Computed values

r2SCAN gives Ba3Ir2Sn4 (C2/m) an unscreened Drude plasma energy of 2.42 eV, a lowest of the three principal unscreened plasma energies of 1.72 eV, a lowest plasmon frequency of 11.04 eV, a solar absorptivity of the opaque material of 54 %, a T_lum (film thickness 10 nm) of 34 % and a width of the hyperbolic region of 0.00 eV.

r2SCAN predicts that Ta3SiC2 (P63/mmc) has an unscreened Drude plasma energy of 4.97 eV, a lowest of the three principal unscreened plasma energies of 4.67 eV, a lowest plasmon frequency of 22.55 eV, a plasmonic quality factor −ε_1/ε_2 at 633 nm of 0.17, a solar absorptivity of the opaque material of 36 % and a T_lum (film thickness 10 nm) of 22 %.